{"formula": "La₃Au₂In₄", "sg": "C2/m", "xc": "r²SCAN", "mean Bader basin volume (La) [Å³]": 24.0, "mean Bader basin volume (Au) [Å³]": 30.7, "mean Bader basin volume (In) [Å³]": 27.1}
{"formula": "Mn2NiPd9", "sg": "P4/mmm", "xc": "r²SCAN", "mean Bader basin volume (Mn) [Å³]": 10.8, "mean Bader basin volume (Ni) [Å³]": 11.2, "mean Bader basin volume (Pd) [Å³]": 15.8}
{"formula": "Sc₂InGe", "sg": "P2₁/m", "xc": "r²SCAN", "mean Bader basin volume (Sc) [Å³]": 12.9, "mean Bader basin volume (In) [Å³]": 31.3, "mean Bader basin volume (Ge) [Å³]": 29.4}
{"formula": "VZnAl₂", "sg": "I4̄m2", "xc": "r²SCAN", "mean Bader basin volume (V) [Å³]": 13.7, "mean Bader basin volume (Zn) [Å³]": 17.4, "mean Bader basin volume (Al) [Å³]": 13.1}
{"formula": "Sr₂CuGeSi₂", "sg": "Fmmm", "xc": "r²SCAN", "mean Bader basin volume (Sr) [Å³]": 19.5, "mean Bader basin volume (Cu) [Å³]": 20.4, "mean Bader basin volume (Ge) [Å³]": 28.0, "mean Bader basin volume (Si) [Å³]": 25.3}
{"formula": "AgZnAlF₆", "sg": "P3̄1c", "xc": "r²SCAN", "mean Bader basin volume (Ag) [Å³]": 20.3, "mean Bader basin volume (Zn) [Å³]": 8.8, "mean Bader basin volume (Al) [Å³]": 3.0, "mean Bader basin volume (F) [Å³]": 14.2}
{"formula": "C₅H₁₄AsF₃O₂P₂", "sg": "P1̄", "xc": "r²SCAN+rVV10", "mean Bader basin volume (C) [Å³]": 12.7, "mean Bader basin volume (H) [Å³]": 6.0, "mean Bader basin volume (As) [Å³]": 13.6, "mean Bader basin volume (P) [Å³]": 4.9, "mean Bader basin volume (O) [Å³]": 17.1, "mean Bader basin volume (F) [Å³]": 16.2}
{"formula": "MnInZrS₃", "sg": "Cmcm", "xc": "r²SCAN", "mean Bader basin volume (Mn) [Å³]": 12.4, "mean Bader basin volume (In) [Å³]": 26.1, "mean Bader basin volume (Zr) [Å³]": 13.1, "mean Bader basin volume (S) [Å³]": 26.0}